Computed values

formula; space group; theory; result
hafnium vanadium titanium oxide Hf2VTiO8; C222, no. 21; r²SCAN; "volume of the unit cell 299.6 Å³; number of formula units Z 2"
BaCaZn2Sn2; Imm2; PET-MAD-S 1.6 (machine-learned potential); volume of the unit cell (24 atoms) 688.1 Å³
monoclinic Cu2GeS3; Cc; PET-OMat-S+D3(BJ) (machine-learned potential); "volume of the unit cell 431.9 Å³; number of atoms in the cell 24; volume per atom 18.00 Å³"
Al2Ca2Se3Te2; P-3m1, no. 164; HSE06+D3; volume of the unit cell (9 atoms) 262.2 Å³